Computed values

Formula; Space group; Theory; Remark; Result
gadolinium aluminate perovskite; -; r2SCAN+D4; in its own antiferromagnetic order; magnetic moment 0.00 μ_B/atom
film of rhombohedral LaCuO2(01-12) on orthorhombic InS(010); -; r2SCAN+rVV10; -; "interface separation energy 0.949 J/m²; shortest nearest-neighbour distance across the interface 2.14 Å; interfacial dipole shift -1.93 eV"
BaMn2FeSi2O9; C2; r2SCAN+U; -; atomic volume 12.6 A^3/atom
Tl2UCl6; P21/c; r2SCAN+U; -; "E_hull 0.0 meV atom⁻¹; density ρ 4.77 g/cm³"